{"formula": "Ca6SnGeO2", "sg": "Pmma, #51", "case": "superlattice, 2/2 stacking", "xc": "HSE06", "mean Ge–neighbor distance (12 nearest neighbors) [angstrom]": 3.358}